crystal, symmetry, theory, net magnetic moment [μB/atom]
CH3I, "Pnma, no. 62", r2SCAN+D4, 0.00